Simulation summary

r2SCAN meta-GGA run on NaGe3P3 (Pmc21, orthorhombic) finished: electric field gradient V_zz at Na = -0.56 ×10²¹ V/m², sodium electric field gradient (EFG) asymmetry parameter = 0.07, magnitude of the Na quadrupole coupling constant = 1.40 MHz, highest Na NQR frequency = 0.703 MHz
r2SCAN meta-GGA run on Sc8AgTe3 (Pm, monoclinic) finished: net magnetic moment μ = 0.01 μB/atom
PET-OMat-S (machine-learned potential) run on Sr2CoAuP (P4/mmm, tetragonal) finished: B_0 = 43 GPa
r2SCAN meta-GGA run on TiCoSn (P63/mmc), (11-20) surface, 8.8 Å film finished: average DOS within approximately ±0.2 eV of the Fermi level = 0.981 states/eV per atom
r2SCAN with HSE06 band edges run on BaZrO3 (R-3c, rhombohedral), Vac_Ba, under the most favorable growth conditions for the defect finished: formation energy in the +2 charge state with the Fermi level at the valence band maximum = 3.28 eV, formation energy in the -1 charge state with the Fermi level at the valence band maximum = 4.42 eV, formation energy in the -2 charge state with the Fermi level at the valence band maximum = 5.06 eV
r2SCAN+rVV10 run on GaS (P-62c) finished: sliding energy barrier = 0.28 meV/Å^2, barrier height for layer gliding (at the higher-barrier gap where there are two) = 0.28 meV/Å^2
r2SCAN meta-GGA run on CaPtZn (Cmcm, orthorhombic) finished: magnitude of the Zn quadrupole coupling constant = 26.7 MHz, highest Zn NQR frequency = 7.90 MHz
r2SCAN+rVV10 shifted to the HSE06 gap run on Sn5S2Br6 (C2/m, monoclinic) finished: refractive index in the long-wavelength limit = 2.61, electronic dielectric constant = 6.80, refractive index n (λ = 589 nm) = 2.88, static electronic birefringence = 0.114, birefringence Δn at 589 nm = 0.162, energy at which direct absorption first reaches 1 per micrometre = 2.50 eV
r2SCAN+rVV10 run on Ni5CoSe12 (C2/m, monoclinic) finished: V/N = 18.6 Å³/atom
r2SCAN meta-GGA run on Fe2Ni (C2/m, monoclinic) finished: elastic constant C46 = 1.8 GPa
r2SCAN meta-GGA run on Zr4MoC4 (I4/m, tetragonal) finished: formation enthalpy = -0.82 eV atom⁻¹
r2SCAN+rVV10 run on La4FeBi2 (I4/mmm, tetragonal) finished: V/N = 31.3 Å³/atom